DFT results

With r2SCAN with the coupling to phonons, we obtain for Hf4C3N in No. 166 an electronic specific heat coefficient γ calculated with r2SCAN of 3.63 mJ/(mol K²).
Calculations on La5Au4In in No. 123 with DFT-r2SCAN yield a ⟨q_Bader⟩(La) of 1.43 e, a ⟨q_Bader⟩(Au) of -1.49 e and a ⟨q_Bader⟩(In) of -1.18 e.
Calculations on KNbxSb1−xO3 (x = 0.25)/calcium stannate grown on LaGa0.75Lu0.25O3(001) with a dielectric-dependent hybrid+SOC yield a valence band offset Ev(KNb0.25Sb0.75O3) − Ev(CaSnO3) of 0.366 eV, a calculated energy gap of KNb0.25Sb0.75O3 of 3.236 eV and a calculated energy gap of CaSnO3 of 4.930 eV.
Calculations on Ag6MoF12 in No. 148 with DFT-r2SCAN yield an elastic stiffness constant C11 of 54.6 GPa, an elastic stiffness constant C12 of 45.5 GPa, an elastic stiffness constant C13 of 31.7 GPa, an elastic stiffness constant C33 of 48.0 GPa, an elastic stiffness constant C44 of 2.8 GPa and an elastic stiffness constant C14 of -0.4 GPa.
Calculations on CoAl3 in No. 194 (+2.25% uniaxial strain along [0001], other dimensions held) with DFT-r2SCAN yield a density of states N(E) averaged over approximately EF ± 0.2 eV of 0.189 states/eV per atom, an elastic strain energy of 6.277 meV/atom and a σ (uniaxial, tension positive) of 6.276 GPa.
Calculations on K3Tl3NiBr8 in No. 166 with r2SCAN+U+rVV10 yield a formation energy relative to the convex hull of 57 meV/atom, a mass density of 4.38 g/cm³ and a ΔHf (incl. SOC) of -1.213 eV/atom.
With DFT-r2SCAN, we obtain for the germanium–yttrium complex (Ge_La–Y_La) in hexagonal lanthana (remark: the host may rearrange around Ge_La–Y_La(-3)) a metastable charge-state transition level (2−/3−) referenced to the VBM of 3.43 eV.
With r2SCAN+rVV10, we obtain for PtP2S6 in No. 5 a bulk modulus K of 33 GPa.
Calculations on CsInS2 in R-3m with PET-MAD-S 1.6 (machine-learned potential) yield a c44 of 21.78 GPa, a νH of 0.308, a longitudinal wave velocity of the polycrystalline aggregate of 3.944 km/s, a polycrystalline shear wave velocity of 2.077 km/s and a ΘD (elastic) of 230.6 K.
With r2SCAN shifted to the HSE06 gap, we obtain for BaCu4SeS2 in P4/mmm a calculated blueshift of the absorption onset from the bandgap of 0.00 eV, an energy at which direct absorption first reaches 10 per micrometre of 2.12 eV, a direct absorption coefficient at 589 nm of 9.4 per μm and an ideal solar cell efficiency for a 0.5 μm thick absorber with direct absorption only of 24.6 %.
With DFT-r2SCAN, we obtain for Ta4MoMn in No. 123 a formation energy of -0.10 eV/atom.
With DFT-HSE06, we obtain for interstitial oxygen (O_i) in Cs3LiTi7O16 in No. 1 a charge-state transition level (2+/1+) referenced to the VBM of 0.66 eV, a charge-state transition level (2+/1+) under the CBM of 3.90 eV, a charge-state transition level (1+/0) referenced to the VBM of 1.58 eV, a charge-state transition level (1+/0) under the CBM of 2.98 eV, a charge-state transition level (0/2−) referenced to the VBM of 2.46 eV and a charge-state transition level (0/2−) under the CBM of 2.10 eV.
Calculations on EuGa2Si2O8 in No. 147 (at 300 K) with DFT-r2SCAN yield a 50% quantile of the κL-weighted phonon frequency distribution for a 100 nm grain size of 57 cm^-1 and a 90% quantile of the κL-weighted phonon frequency distribution for a 100 nm grain size of 194 cm^-1.
Calculations on electrons in the conduction band of In3AsP2 in No. 9 with r2SCAN+SOC yield a thermopower at 300 K for a doping level of 1e+18 cm⁻³ of -148 μV/K and a thermopower at 300 K for a doping level of 1e+19 cm⁻³ of -46 μV/K.
With vdW-DF-cx, we obtain for BaLa2In2Se7 in Pbam a V/N of 26.9 Å³ per atom.
With DFT-r2SCAN, we obtain for Co2Si-type dinickel germanide a magnetic moment of 0.00 Bohr magnetons per atom.
With MS2, we obtain for ordered Si0.5Sn0.5 in No. 187 (at 2 GPa) a calculated VBM–CBM gap of 0.61 eV.
With DFT-r2SCAN, we obtain for orthorhombic lanthanum yttrium oxide (+2.4% biaxial strain in the (001) plane) a lowest optical phonon frequency at Γ (imaginary shown as negative) of 77.91 cm^-1, an average high-frequency dielectric constant of 4.231 and a n_avg (long-wavelength limit, mean over directions) of 2.057.
With DFT-r2SCAN, we obtain for ordered CdGe0.5Si0.5N2 in No. 82 a magnetic moment of 0.00 Bohr magnetons per atom.
Calculations on BaHfTe3 in No. 62 with DFT-HSE06 yield a calculated direct band gap of 0.35 eV, a calculated band gap with SOC of 0.19 eV and a calculated lowest direct bandgap including spin-orbit interaction of 0.23 eV.
Calculations on a copper (001)/TaN-terminated ditantalum nitride (−12−11) stack with r2SCAN+rVV10 yield an ideal work of separation of 3.35 J/m², a Wad (capped at 2γ_metal) of 3.35 J/m², a Young's contact angle of 49 ° and an interface distance d_int of 2.08 Å.
With HSE06+SOC, we obtain for positive charge carriers (holes) in Bi4V2O11 in No. 8 a thermopower at 300 K for a doping level of 1e+18 cm⁻³ of 648 μV/K, a thermopower at 300 K for a doping level of 1e+19 cm⁻³ of 450 μV/K, a thermopower at 300 K for a doping level of 1e+20 cm⁻³ of 256 μV/K and a thermopower at 300 K for a doping level of 1e+21 cm⁻³ of 100 μV/K.
Calculations on Zr3Ru3Ge2Si in No. 189 with DFT-r2SCAN yield a product of resistivity and electron mean free path along the least favourable axis of 50.5 ×10⁻¹⁶ Ω m².
Calculations on Ca11MgGa8Al3Si12AsN36 in No. 1 with DFT-HSE06 yield a calculated band gap with SOC of 3.57 eV.